crystal, symmetry, method, reciprocal screening length [Å⁻¹]
As2Te2Se, R-3m, a fit to the RPA's screening (on r2SCAN's bands), 1.21